- ZrAl8C7 in R-3m: r2SCAN meta-GGA total spin moment 0.00 μB per formula unit
- triclinic Mn<sub>3</sub>V<sub>3</sub>O<sub>8</sub> in P1: r2SCAN meta-GGA (remark: the magnetic order is undecided) total spin moment 0.00 μB per formula unit
- cubic Sr2ScRuO6 in Fm-3m: rSCAN (remark: not the ground state) total spin moment 3.0 μB per formula unit
- Mo2CrB6 in R-3m: r2SCAN meta-GGA total spin moment 0.00 μB per formula unit
- Ni6PdCo in P4/mmm: r2SCAN-L total spin moment 5.98 μB per formula unit
- monoclinic NaAu<sub>5</sub>Ga<sub>3</sub> in C2: r2SCAN meta-GGA total spin moment 0.00 μB per formula unit
- orthorhombic MgCd<sub>2</sub>S<sub>3</sub> in Cmc2<sub>1</sub>: r2SCAN+rVV10 total spin moment 0.00 μB per formula unit
- trigonal Er<sub>3</sub>RhZn<sub>2</sub> in P-3m1: r2SCAN meta-GGA (remark: 4f moments left out) total spin moment 0.00 μB per formula unit
- Sr2Ag3In in Cm: revTPSS total spin moment 0.00 μB per formula unit
- LaFe4B4 in P42/n: r2SCAN meta-GGA total spin moment 0.00 μB per formula unit
- PdS2O7 in P21/c: r2SCAN meta-GGA total spin moment 0.00 μB per formula unit
- La2Zr2Cu2O in I4/mmm: r2SCAN meta-GGA total spin moment 0.00 μB per formula unit
- tetragonal Rh<sub>2</sub>MnIn in P4/mmm: vdW-DF2 total spin moment 4.44 μB per formula unit
- orthorhombic Cr<sub>2</sub>TaNbO<sub>8</sub> in Amm2: PBE+U total spin moment 0.00 μB per formula unit
- rhombohedral silicon hexaboride (SiB<sub>6</sub>) in R-3m: r2SCAN meta-GGA total spin moment 0.00 μB per formula unit
- rhombohedral ScInGaTiO<sub>6</sub> in R3: mBEEF (remark: another spin order may be lower) total spin moment 0.99 μB per formula unit
- Cs2KTiF6 in Fm-3m: DFT-LDA total spin moment 1.0 μB per formula unit
- tetragonal Mn<sub>3</sub>FeGe<sub>3</sub> in P4/nmm: r2SCAN meta-GGA total spin moment 6.4 μB per formula unit
- monoclinic FeCoNi<sub>2</sub>B<sub>4</sub> in Cm: LDA (VWN) (remark: another spin order may be lower) total spin moment 0.90 μB per formula unit
- tetragonal Ti<sub>2</sub>AgZn in P4/mmm: DFT (PBEsol) total spin moment 0.18 μB per formula unit
- orthorhombic Na<sub>4</sub>Li<sub>5</sub>Cu<sub>5</sub>SiTe<sub>9</sub> in C222<sub>1</sub>: HSEsol total spin moment 0.00 μB per formula unit
- Y3Pd2Ag3 in P-62m: r2SCAN+rVV10 total spin moment 0.00 μB per formula unit
- rhombohedral V<sub>2</sub>Ag<sub>4</sub>GaSi in R-3m: DFT-LDA (remark: another spin order may be lower) total spin moment 4.65 μB per formula unit
- orthorhombic MoCo<sub>5</sub> in Cmmm: DFT-LDA (remark: another spin order may be lower) total spin moment 4.21 μB per formula unit
- hexagonal ThZn<sub>2</sub> in P6/mmm: r2SCAN meta-GGA total spin moment 0.00 μB per formula unit
- trigonal Sc<sub>2</sub>GaAlO<sub>6</sub> in P31m: HSE06+D3 total spin moment 0.00 μB per formula unit
- orthorhombic Mo<sub>3</sub>Ru<sub>3</sub>Co<sub>2</sub> in Pmm2: optPBE-vdW (remark: another spin order may be lower) total spin moment 1.07 μB per formula unit
- cubic Ba<sub>23</sub>AgW<sub>7</sub>TcO<sub>48</sub> in F-43m: r2SCANh total spin moment 0.00 μB per formula unit
- orthorhombic Rh<sub>2</sub>Sn in Pnma: r2SCAN meta-GGA total spin moment 0.32 μB per formula unit
- rhombohedral Bi<sub>7</sub>AlGe<sub>6</sub>O<sub>24</sub> in R3: r2SCANh total spin moment 0.00 μB per formula unit
- orthorhombic Pb<sub>2</sub>TiO<sub>5</sub> in Pbam: r2SCAN+rVV10 total spin moment 0.00 μB per formula unit
- monoclinic LaIn<sub>7</sub>Ga<sub>16</sub>N<sub>24</sub> in Pm: HSE06 hybrid DFT total spin moment 0.00 μB per formula unit